{"compound": "Cd₃Ga₂Te₆", "space_group": "C2", "method": "r²SCAN", "net magnetic moment [μB/formula unit]": 0.00}
{"compound": "TiFeAl2", "space_group": "P4/mmm", "method": "r²SCAN", "magnetic moment per formula unit [μB]": 0.00}
{"compound": "HoMgO3", "space_group": "Pnma", "method": "r²SCAN", "remark": "4f moments left out", "total magnetic moment [μB per formula unit]": 1.0}
{"compound": "FePtNi2N", "space_group": "P4/mmm", "method": "DFT-LDA", "remark": "not the ground state", "total spin moment [μB per formula unit]": 0.00}
{"compound": "BaZrNbSe5", "space_group": "C2/m", "method": "r²SCAN+rVV10", "remark": "the magnetic order is undecided", "magnetic moment per formula unit [μB]": 0.12}
{"compound": "Fe₇Co", "space_group": "Im3̄m", "method": "GGA-PBEsol", "magnetic moment [μB/formula unit]": 17.75}
{"compound": "zircon-type ScPO4", "space_group": "I41/amd", "method": "HSE", "magnetic moment per formula unit [μB]": 0.00}
{"compound": "PuNiC₂", "space_group": "Amm2", "method": "GGA-PBEsol", "remark": "other calculations of this phase find no net moment", "net moment per formula unit [μB]": 5.35}
{"compound": "PbGe2As3", "space_group": "C2/m", "method": "optB86b-vdW", "magnetic moment [μB/formula unit]": 0.00}
{"compound": "ZnCo₂O₃", "space_group": "Cc", "method": "PBE+U", "magnetic moment [μB per formula unit]": 0.00}
{"compound": "Na4Sr2SiP4", "space_group": "Cc", "method": "r²SCAN", "magnetic moment [μB per formula unit]": 0.00}
{"compound": "tetragonal LiInO₂", "method": "optB86b-vdW", "total magnetic moment [μB per formula unit]": 0.00}